compound & space group & theory & result \\
\hline
SrPtGaGe$_2$ & #119 & r²SCAN & average Bader charge of Sr 1.39 e; average Bader charge of Pt -1.06 e; average Bader charge of Ga 0.24 e; average Bader charge of Ge -0.29 e \\
tetragonal SnFeSr2O6 & P4/mmm, #123 & r2SCAN+U & average Bader charge of Sr 1.64 e; average Bader charge of Fe 1.97 e; average Bader charge of Sn 2.64 e; average Bader charge of O -1.31 e \\
TlScF4 & C2/c & r²SCAN & average Bader charge of Tl 0.88 e; average Bader charge of Sc 2.26 e; average Bader charge of F -0.79 e \\
Mg$_{16}$Al$_{12}$P & #160 & r²SCAN & average Bader charge of Mg 1.38 e; average Bader charge of Al -1.70 e; average Bader charge of P -1.72 e \\
Gd$_2$GeO$_5$ & #14 & r²SCAN & average Bader charge of Gd 2.20 e; average Bader charge of Ge 2.43 e; average Bader charge of O -1.36 e \\
Ca3NiZn2 & Pnma & r²SCAN & average Bader charge of Ca 1.29 e; average Bader charge of Ni -1.24 e; average Bader charge of Zn -1.31 e \\
Sc4CS & Imma & r²SCAN & average Bader charge of Sc 1.18 e; average Bader charge of C -2.94 e; average Bader charge of S -1.80 e \\
Sr3YCr2O8 & P1 & r2SCAN+U & average Bader charge of Sr 1.58 e; average Bader charge of Y 2.20 e; average Bader charge of Cr 1.95 e; average Bader charge of O -1.36 e \\